{"compound": "ScGeTe3", "space_group": "P21/m, #11", "system": "sheet, 1L", "method": "r2SCAN+rVV10", "cleavage energy Ecl [J m-2]": 0.31}
{"compound": "ZrVSe4", "space_group": "P2/m, #10", "system": "sheet, 1L", "method": "rVV10", "cleavage energy Ecl [J m-2]": 0.46}